Q: What does r2SCAN give for Ca3SnSi2O9 (P21/c)?
A: The energy above the hull (EAH) is 0.0 meV atom⁻¹, the cohesive energy (E_coh) is 5.99 eV atom⁻¹, the D_calc is 3.79 g/cc and the formation energy per atom including spin-orbit coupling is -3.028 eV atom⁻¹.

Q: What does HSE06 give for a nitrogen-on-oxygen substitution in AlGaO3 (Pna21, #33) (at (0.02, 0.68, 0.06), Wyckoff 4a)?
A: The E(+/0) - E_VBM is 1.23 eV, the E_CBM - E(+/0) is 4.05 eV, the E(0/-) - E_VBM is 1.95 eV and the E_CBM - E(0/-) is 3.33 eV.

Task: estimate the r2SCAN+rVV10 result for Cd2Eu5Sb5F (Cmcm, #63).
Answer: europium 5d occupation number per atom 1.5, EF-referenced center of mass of the occupied Eu 5d partial DOS -3.59 eV, europium 4f occupation number per atom 6.9, EF-referenced center of mass of the occupied Eu 4f partial DOS -0.33 eV, cadmium 4d occupation number per atom 9.9 and EF-referenced center of mass of the occupied Cd 4d partial DOS -9.55 eV

Task: estimate the r2SCAN result for Ba2Ge2Si (C2/m).
Answer: CIELAB lightness L* 69, CIELAB a* (+ red, − green) 2, CIELAB b* 0.00 and CIE 1976 a,b chroma 2

Task: estimate the r2SCAN+rVV10 with HSE06 band edges result for Pm-3m TiIr3(110) on P42/mnm SnO2(110) (remark: this method failed a lab check: a barrier's change between two metals on one substrate).
Answer: n-type SBH -0.19 eV and p-type SBH 3.05 eV

Q: What does PBE0 give for FeIn8P7F48 (P1, #1) (remark: the magnetic order is undecided)?
A: The largest site-resolved magnetic moment is 4.01 μB and the saturation magnetisation μ_0M_s is 0.05 T.

Q: What does r2SCAN give for UPa3O8 (R-3m, #166)?
A: The theoretical band gap Eg is 0.00 eV.

Q: What does HSE06 give for TiTa2Nb3 (P4/mmm) (+3% uniaxial strain along [110], other dimensions held)?
A: The theoretical band gap Eg is 0.00 eV.

Task: estimate the MACE-MPA-0 (machine-learned potential) result for Al2B3As3Sb2 (Imm2, #44) (external pressure of 16 GPa) (remark: doubtful: it relaxed to a cell whose proportions differ from the given one's by over 8%).
Answer: lowest q = 0 optical phonon frequency ν_opt (minus sign if imaginary) 32.48 cm-1

Task: estimate the r2SCAN+rVV10 result for F-43m DyNiSb(110) on P-3m1 ZrS2(0001).
Answer: W_sep 1.08 J/m2, minimum distance across the interface d_min 2.25 Å and dipole potential step across the interface -1.73 eV

Q: What does r2SCAN give for Ga substituting for Ge at the interface between GeO2 and the Ge(111) substrate (sheet concentration of 1.79×10¹⁴ atoms/cm²) (remark: an idealized interface; this method failed its lab check)?
A: The ΔE_seg (bulk Ge → interface) is -0.22 eV.

Q: What does r2SCAN give for GaTi4Ge (P-6m2, #187)?
A: The lowest q = 0 optical phonon frequency ν_opt (minus sign if imaginary) is 121.4 cm-1.

Task: estimate the r2SCAN result for AuCo4Zr (F-43m, #216).
Answer: principal EFG component Vzz at the Zr site 0.00 ×10²¹ V/m², principal EFG component Vzz at the Co site -3.43 ×10²¹ V/m², EFG asymmetry parameter η at the Co site 0.00, absolute value of the nuclear quadrupole coupling constant of cobalt 34.9 MHz, highest Co NQR frequency 7.47 MHz and principal EFG component Vzz at the Au site 0.00 ×10²¹ V/m²

Q: What does r2SCAN give for zinc-blende BeO?
A: The hydrostatic charge constant (dh) is 0.0 pC/N, the largest shear component of the piezoelectric tensor dij is 0.2 pC/N, the maximum thickness-shear mode (TSM) coupling k² is 0.0 % and the thin-film sensor figure of merit (FOM) under substrate clamping is 0.9 GV/m.

Q: What does r2SCAN+rVV10 give for BaTl2Te2 (R-3m, #166)?
A: The energy above the hull (EAH) is 19 meV atom⁻¹, the cohesive energy (E_coh) is 3.42 eV atom⁻¹, the D_calc is 6.97 g/cc and the formation energy per atom including spin-orbit coupling is -0.992 eV atom⁻¹.

Task: estimate the r2SCAN result for L12 Al3Dy.
Answer: V/N 18.9 A^3/atom